Simulation summary

Compound  Symmetry  System  Method  Remark  Result
carbon diselenide (CSe2)  P-3m1  -  HISS+SOC  doubtful: it includes the strain energy of another functional's geometry  total energy with respect to the P42/mnm structure 997.9 meV atom⁻¹
Ca2CuGa3Ge4  P-4m2  -  r²SCAN  -  ρλ product along the least favorable axis 101 ×10⁻¹⁶ Ω m²
LaNa2PuSe4  P2/m  -  r²SCAN+rVV10  -  heat of formation -1.89 eV atom⁻¹
CaAu2GeSe2S2  C2  -  r²SCAN and r²SCAN+rVV10  -  static dielectric constant ε0 14.4
Ba2InSe5Y  Cmc2_1  -  r²SCAN+rVV10  -  net magnetization 0.00 μB/atom
La2AlSb4  P-4m2  -  r²SCAN+rVV10  -  interband ε2 at 3 eV 18; interband ε2 at 5 eV 9.0
MgAg2Ge  P4/mmm  -  r²SCAN  -  wavelength of the reflectance dip 710 nm; reflectance at the dip 60 %
B6CaHfO18Sr6  R-3  substitutional nitrogen impurity at the oxygen site (N_O), site 18f at 0.04 0.16 0.38  r²SCAN with HSE06 band edges  -  unpaired electron count at charge +1 0.00; unpaired electron count at charge 0 1; unpaired electron count at charge -1 0.00
AlBiO4  P3_121  -  GGA-PBEsol  -  atomic volume 15.4 Å³/atom
HfTiZn  P4/mmm  -  r²SCAN  -  atomic volume 17.8 Å³/atom
CaLuAl3O7  P21  -  r²SCAN + SOC  -  spin splitting ΔEVB 0.00 meV; CB spin splitting 0.00 meV
AuCo2Zr5  I4/mcm  -  r²SCAN  -  Bader volume averaged over Zr sites 16.3 Å^3; Bader volume averaged over Co sites 20.6 Å^3; Bader volume averaged over Au sites 29.2 Å^3
IrMn3  I4/mmm  -  r²SCAN  -  G-modulus 83 GPa; elastic modulus 207 GPa
RbLiGd2S4  Cmcm  -  r²SCAN  -  Néel transition temperature 6.2 K; TMF 9.9 K; Curie–Weiss θ -14 K; magnon band width 0.90 meV; maximum spin wave speed c_max 0.43 km/s; smallest spin wave velocity 0.31 km/s
Rh3Zr5  P6_3/mcm  -  r²SCAN  -  width of the energy range where the principal components of Re ε differ in sign 0.00 eV; avg. Im ε_inter for λ from 800 to 2500 nm 48
AlCrMg14  P-6m2  -  r²SCAN  -  heat of formation 0.04 eV atom⁻¹